Within r2SCAN, BaV2H5O (I41md, tetragonal) is found to have a volume of the conventional unit cell (Z = 4) of 403.6 Å³.

Within PBEsol, Ba2HgP2 (I4/mmm, tetragonal) is found to have a volume of the conventional unit cell (Z = 2) of 339.5 Å³.

zinc-blende copper(I) bromide was studied in PBE, where its volume of the conventional unit cell (8 atoms) equals 192.6 Å³.

Within SevenNet-l3i5 (machine-learned potential), cubic zinc sulfide is found to have a cell volume (8 atoms) of 161.9 Å³.

anti-CdI2-type Ti2O (P-3m1) was studied in SevenNet-0 (machine-learned potential), where its volume of the unit cell equals 37.00 Å³ and its number of formula units Z equals 1.

Within r2SCAN, In4AsSe (P-3m1, trigonal) is found to have a unit cell volume of 158.1 Å³, a number of atoms in the cell of 6 and a volume per atom of 26.35 Å³.

Within r2SCAN, B31 rhodium silicide is found to have a conventional cell volume of 109.3 Å³ and a number of formula units Z of 4.

Within r2SCAN+rVV10, Sc4Bi3Te (Cmmm, orthorhombic) is found to have a unit cell volume (16 atoms) of 422.4 Å³.

Within r2SCAN+U+rVV10, Rb2KTiCl6 (Immm, orthorhombic) is found to have a unit cell volume (Z = 2) of 599.2 Å³.

SnMoSSe3 (Pm) was studied in rVV10, where its unit cell volume equals 147.1 Å³, its number of formula units Z equals 1 and its volume per atom equals 24.51 Å³.

CsK3 (Fm-3m, cubic) was studied in PBEsol, where its unit-cell volume equals 1266 Å³, its number of formula units Z equals 4 and its volume per atom equals 79.13 Å³.

HfZr3O8 (Pmm2) was studied in r2SCAN, where its unit cell volume equals 134.6 Å³ and its number of formula units Z equals 1.

Within PBEsol+D3(BJ), Ba2HfSe4 (I4/mmm) is found to have a conventional cell volume (14 atoms) of 407.3 Å³.

Ca2TiTaO6 (I4/m) was studied in PBEsol, where its volume of the unit cell equals 234.2 Å³ and its number of atoms in the cell equals 20.

Fe2Co3Ni (P4mm, tetragonal) was studied in GAM, where its unit-cell volume (6 atoms) equals 69.14 Å³ and its volume per atom equals 11.52 Å³.

Within PBEsol, LaZnAl (C2/m, monoclinic) is found to have a unit cell volume (Z = 4) of 266.2 Å³.